hexagonal YPd₂Zn₃ (P6/mmm); PBEsol; cell volume (6 atoms) 99.42 Å³
EuB6 (Pm-3m); rev-vdW-DF2; unit cell volume 70.98 Å³; number of formula units Z 1
rhombohedral AgNO₃ (silver nitrate) (R3c); MS0; volume of the unit cell (hexagonal axes) 402.1 Å³; number of formula units Z 6; volume per atom 13.40 Å³
orthorhombic Mn₂Rh₃TiTe₃ (Imm2); r2SCAN+rVV10; cell volume V 346.0 Å³; number of atoms in the cell 18